| crystal | symmetry | case | method | remark | result | lab value |
|---|---|---|---|---|---|---|
| BaSiF₆ (barium fluosilicate) | R3̄m | - | DFT-r2SCAN | - | lowest optical phonon at the zone centre (negative if imaginary) -35.89 cm⁻¹ | - |
| Cs₃AcF₇ | Cm | - | DFT-r2SCAN | - | nearest neighbours (F–F) 2.35 Å; nearest neighbours (Ac–F) 2.40 Å; nearest neighbours (Cs–F) 2.88 Å | - |
| ScNb₂Ru₅B₂ | Cmmm | - | DFT-r2SCAN | - | absorption of a small sphere in water (400 to 700 nm) 6.7 μm²/μm³; absorption of a small sphere in water (700 to 1350 nm) 2.4 μm²/μm³ | - |
| MnB4O7 | Cmcm | (100) surface, ending in O over B | r2SCAN+U | - | filled surface states above valence top 0.63 eV; tensile surface stress averaged over directions 2.3 N/m | - |
| ZnO | R-3 | - | DFT-HSE06 | - | formation energy -1.45 eV/atom | ZnO (zincite, P63mc): formation enthalpy = -348.3 kJ/mol (298 K) |
| Ba₂YAg₅S₆ | C2/m | - | DFT-r2SCAN | - | nearest neighbours (Ag–S) 2.39 Å; nearest neighbours (Y–S) 2.78 Å; nearest neighbours (Ba–S) 3.16 Å | - |
| BeCdSSe | Pmm2 | - | DFT-HSE06 | - | calculated smallest direct gap 2.542 eV | - |
| ZrNbGeS₆ | P3m1 | - | r2SCAN+rVV10 | without LO-TO splitting | highest zone-center phonon 391 cm-1 | - |
| amorphous W56N39Pd5 | - | - | DFT-r2SCAN | a learned potential made the glass; this method failed its lab check | total thermal conductivity (100 K) 1.35 W/(m K); total thermal conductivity (150 K) 1.89 W/(m K); total thermal conductivity (200 K) 2.41 W/(m K); total thermal conductivity (250 K) 2.91 W/(m K); total thermal conductivity (400 K) 4.39 W/(m K); total thermal conductivity (500 K) 5.42 W/(m K) | - |
| amorphous La51Al34Zr15 oxynitride with 16% N | - | - | r2SCAN+rVV10 | a learned potential made the glass | density 5.25 g/cm³ | - |
| LiAuSe | Cmcm | - | PET-MAD-S 1.6 (machine-learned potential) | - | shear modulus (Hill average) 7.66 GPa; Young's modulus (Hill average) 20.83 GPa; Poisson's ratio (Hill average) 0.359; longitudinal speed of sound in a polycrystal 2.348 km/s; transverse speed of sound in a polycrystal 1.101 km/s; elastic Debye temperature 126.6 K | - |
| Hf₂ZrNi₄Sb₄ | I4̄2m | - | DFT-r2SCAN | - | electron density of states mass 2.2 m_e; effective density of conduction states at 300 K 8e+19 per cm³; distance to the next conduction band 0.00 eV; hole mass 0.73 m_e; hole density of states mass 2.5 m_e; effective density of valence states at 300 K 1e+20 per cm³ | - |
| Mg₈Ir₂Ag | C2/m | - | DFT-r2SCAN | - | shear modulus 26.5 GPa; Young's modulus 69.7 GPa; Poisson ratio 0.32; density 5.68 g/cm³; hydrostatic bulk modulus 59.9 GPa; universal anisotropy index 3.9 | - |
| Im-3m Nb(110) on Pm-3m TlBr(110) | - | - | r2SCAN+rVV10 | - | shortest distance across 2.66 Å | - |
| Ta2MoAu | P4/mmm | - | DFT-r2SCAN | - | quadrupole coupling size (Mo) 3.72 MHz; highest NQR line (Mo) 1.12 MHz | - |
| L12 ZrPt₃ (1 1 1) | Pm3̄m | 6.9 Å thick | vdW-DF-cx | doubtful: it includes the strain energy of another functional's geometry | surface energy 2.40 J/m2 | - |